Ti4HfCN4 in R3m, rhombohedral by GFN1-xTB (tight binding) → volume of the conventional unit cell (hexagonal axes, 30 atoms) 286.3 Å³
VPd2Au in R3m, rhombohedral by GGA-PBEsol → unit cell volume (hexagonal axes, 12 atoms) 177.5 Å³
Ca4MgZn3Ge4 in Imm2, orthorhombic by SevenNet-0 (machine-learned potential) → unit cell volume 528.8 Å³, number of formula units Z 2
TaPd9Ga2 in I4/mmm by r²SCAN → conventional cell volume (48 atoms) 712.6 Å³, volume per atom 14.85 Å³
La2PdAl3 in R-3m, rhombohedral by r²SCAN → unit-cell volume (hexagonal axes) 385.9 Å³, number of atoms in the cell 18, volume per atom 21.44 Å³
Mg2HgZnS4 in P3m1, trigonal by r²SCAN → unit cell volume (8 atoms) 181.1 Å³, volume per atom 22.64 Å³
NaHf6N7 in P-3m1, trigonal by r2SCAN+rVV10 → volume of the unit cell 168.3 Å³, number of formula units Z 1
Cu3VSSe3 in R3m by SCAN → conventional cell volume (hexagonal axes) 502.1 Å³, number of atoms in the cell 24
ScZr3In3 in P63/m, hexagonal by r²SCAN → volume of the unit cell 318.4 Å³, number of atoms in the cell 14
Bi2AsS2 in C2/m, monoclinic by DFT-LDA → unit cell volume 488.1 Å³, number of atoms in the cell 20
CuZnCl3 in Cmc21 by rVV10 → cell volume V (Z = 4) 444.4 Å³
CsMnVO4 in R-3m by r2SCAN+U → volume of the conventional unit cell (hexagonal axes, Z = 6) 856.0 Å³
monoclinic FePO4 by r2SCAN+U → volume of the unit cell 332.9 Å³, number of formula units Z 4
ZrTiRh4Zn2 in P4/mmm, tetragonal by r²SCAN → unit-cell volume 116.6 Å³, number of formula units Z 1
MgOsGe2 in Immm by r²SCAN → unit cell volume (Z = 8) 573.8 Å³, volume per atom 17.93 Å³
Ba6YMn(BO3)6 in P-1, triclinic by r2SCAN+U → volume of the conventional unit cell (32 atoms) 443.8 Å³